Simulation summary

crystal, symmetry, system, method, energy relative to the unstrained structure [meV per atom], mean in-plane stress σ_∥ (positive = tensile) [GPa]
Ga3Al2P4As, R3m, +1.5% biaxial strain in the (0001) plane, GFN1-xTB (tight binding), 4.395, 2.062
Na2AgTl3S6, C2/m, +0.75% biaxial strain parallel to (001), PET-MAD-S 1.6 (machine-learned potential), 0.819, 0.786